Simulation summary

Compound	Functional	Remark	ion-clamped dielectric constant of the film perpendicular to its plane
Pbca HfO2(011) on P63/mmc Ti(0001)	r2SCAN+rVV10	this method missed its lab check	4.80
R-3m YOF(01-12) on Fm-3m Ag(111)	r2SCAN+rVV10	this method missed its lab check	3.31